Calculated properties

Crystal & Space group & Functional & L* & Redness (a*) & Yellowness (b*) & Chroma C* \\
\hline
La6CoZn2 & P-62m & r²SCAN & 86 & 0.00 & 3 & 3 \\